DFT results

Task: estimate the DFT-r2SCAN result for CuAuGe [#129].
Answer: ΔE$_{f}$ 0.08 eV per atom

Task: estimate the DFT-r2SCAN result for GeW$_{2}$AsSe$_{4}$ [#174].
Answer: ΔE$_{f}$ -0.46 eV per atom

Task: estimate the DFT-r2SCAN result for hexagonal rhenium diboride.
Answer: ΔE$_{f}$ -0.46 eV per atom

Task: estimate the DFT-HSE06 result for Hf$_{4}$SiP [#124] (remark: doubtful: it includes the strain energy of another functional's geometry).
Answer: ΔE$_{f}$ -0.95 eV per atom

Q: What does DFT-PBEsol give for Ag$_{7}$Cu [#69]?
A: The ΔE$_{f}$ is 0.04 eV per atom.

Q: What does MACE-MPA-0 (machine-learned potential) give for CsRbLi2Te2 [P4mm]?
A: The ΔE$_{f}$ is -1.08 eV per atom.

Task: estimate the r²SCAN+rVV10 result for GeSbAsSe5 [R3m].
Answer: ΔE$_{f}$ -0.15 eV per atom

Task: estimate the HSEsol result for Dy15AsO24 [R3].
Answer: ΔE$_{f}$ -3.62 eV per atom

Q: What does DFT-r2SCAN give for MnCo2Al4 [R-3m]?
A: The ΔE$_{f}$ is -0.41 eV per atom.

Q: What does DFT-r2SCAN give for In$_{6}$Ga$_{7}$ [#166]?
A: The ΔE$_{f}$ is 0.10 eV per atom.

Task: estimate the DFT-r2SCAN result for La$_{2}$ScIr$_{4}$As$_{3}$ [#115].
Answer: ΔE$_{f}$ -0.96 eV per atom

Q: What does TPSS give for BaH$_{2}$CdO$_{2}$Cl$_{2}$ [#156]?
A: The ΔE$_{f}$ is -1.53 eV per atom.

Task: estimate the PET-OMAD-S (machine-learned potential) result for V$_{4}$GaB [#124].
Answer: ΔE$_{f}$ -0.36 eV per atom

Q: What does DFT-r2SCAN give for La$_{3}$Co$_{2}$B$_{2}$N$_{3}$ [#139]?
A: The ΔE$_{f}$ is -1.08 eV per atom.

Q: What does r²SCAN+rVV10 give for AsP3 [Cm]?
A: The ΔE$_{f}$ is 0.03 eV per atom.

Task: estimate the rMS-RPBEl result for MnAl$_{2}$Si [#194].
Answer: ΔE$_{f}$ -0.21 eV per atom

Q: What does DFT-r2SCAN give for Al$_{3}$Rh$_{3}$NiPd$_{2}$Zn$_{3}$ [#44]?
A: The ΔE$_{f}$ is -0.75 eV per atom.

Task: estimate the DFT-r2SCAN result for CdGaAsSe [#156].
Answer: ΔE$_{f}$ -0.56 eV per atom

Task: estimate the DFT (LDA) result for Ag$_{7}$Au$_{2}$ [#139] (remark: doubtful: it includes the strain energy of another functional's geometry).
Answer: ΔE$_{f}$ 0.00 eV per atom

Task: estimate the DFT-r2SCAN result for CuCrO(AsO4) [C2/c].
Answer: ΔE$_{f}$ -1.51 eV per atom

Q: What does DFT-r2SCAN give for Zr$_{5}$Co$_{4}$Ni [#63]?
A: The ΔE$_{f}$ is -0.26 eV per atom.

Q: What does rSCAN give for TaRu5CoAl5 [I-4m2] (remark: doubtful: it includes the strain energy of another functional's geometry)?
A: The ΔE$_{f}$ is -0.72 eV per atom.

Task: estimate the r²SCAN+rVV10 result for C$_{24}$H$_{26}$N$_{4}$O$_{6}$S$_{2}$ [#2].
Answer: ΔE$_{f}$ -0.25 eV per atom

Q: What does optB86b-vdW give for BaCuAlSi$_{2}$ [#119] (remark: doubtful: it includes the strain energy of another functional's geometry)?
A: The ΔE$_{f}$ is -0.35 eV per atom.